Computed values

According to r2SCAN+U shifted to the HSE06 gap, WLuSr₂O₆ (space group No. 12) has a 589 nm refractive index along an indicatrix axis inclined at 14° to a of 2.19, a real part of the refractive index at 589 nm with the electric field 17° off the b axis of 2.22 and a refractive index at 589 nm for light polarized nearly perpendicular to the ab plane of 2.24.
At the r2SCAN shifted to the HSE06 gap level, PuAuRb₂O₆ (space group No. 139) shows an index of refraction at 589 nm for light polarized perpendicular to the c-axis of 3.78 and a n (E ∥ c, λ = 589 nm) of 2.12.
At the r2SCAN+rVV10 shifted to the HSE06 gap level, TaRb₂FrTe₄ (space group No. 121) shows an index of refraction at 589 nm for light polarized perpendicular to the c-axis of 2.71 and a n (E ∥ c, λ = 589 nm) of 2.81.
At the r2SCAN shifted to the HSE06 gap level, TlSCN (space group Pbcm) shows a n_a(589 nm) of 2.39, an index of refraction along b at a wavelength of 589 nm of 2.44 and a n (E ∥ c, λ = 589 nm) of 2.09.
At the r2SCAN+U+rVV10 shifted to the HSE06 gap level, CrCdRbBr₆ (space group No. 149) shows an index of refraction at 589 nm for light polarized perpendicular to the c-axis of 1.95 and a n (E ∥ c, λ = 589 nm) of 1.90.
According to r2SCAN shifted to the HSE06 gap, ZnRb₂Ge (space group No. 63) has a n_a(589 nm) of 3.58, an index of refraction along b at a wavelength of 589 nm of 5.29 and a n (E ∥ c, λ = 589 nm) of 4.64.
According to r2SCAN shifted to the HSE06 gap, Ca₄PNSe (space group No. 63) has a n_a(589 nm) of 2.78, an index of refraction along b at a wavelength of 589 nm of 2.63 and a n (E ∥ c, λ = 589 nm) of 2.77.
According to r2SCAN shifted to the HSE06 gap, MgSi₁₆O₃₂ (space group No. 10) has a 589 nm refractive index along an indicatrix axis inclined at 30° to a of 1.55, an index of refraction along b at a wavelength of 589 nm of 1.55 and a refractive index n for 589 nm light polarised at 30° to the c axis of 1.57.
According to r2SCAN+rVV10 shifted to the HSE06 gap, Ag₄BaTe₃ (space group No. 123) has an index of refraction at 589 nm for light polarized perpendicular to the c-axis of 3.44 and a n (E ∥ c, λ = 589 nm) of 4.81.
At the r2SCAN shifted to the HSE06 gap level, NaAuS₂O₈ (space group No. 14) shows a refractive index at 589 nm for light polarized nearly perpendicular to the ab plane of 1.62, an index of refraction along b at a wavelength of 589 nm of 1.98 and a 589 nm refractive index along an indicatrix axis inclined at 9° to a of 2.01.
According to r2SCAN+rVV10 shifted to the HSE06 gap, SnCdLi₂Br₆ (space group No. 146) has an index of refraction at 589 nm for light polarized perpendicular to the c-axis of 2.20 and a n (E ∥ c, λ = 589 nm) of 2.18.
According to r2SCAN+U shifted to the HSE06 gap, Co₃Na₅F₁₄ (space group No. 14) has an index of refraction along b at a wavelength of 589 nm of 1.50, a 589 nm refractive index along an indicatrix axis inclined at 12° to a of 1.51 and a refractive index n for 589 nm light polarised at 24° to the c axis of 1.56.